Simulation summary

With r2SCAN, we obtain for SrFe3Si2 [P63/mmc] a NN Fe–Si separation of 2.33 Å, a NN Fe–Fe separation of 2.50 Å and a NN Sr–Si separation of 3.24 Å.
With MS2, we obtain for stibnite Sb2S3 [Pnma] (remark: without LO-TO splitting) a highest phonon wavenumber at q = 0 (without LO–TO splitting) of 342 cm^-1.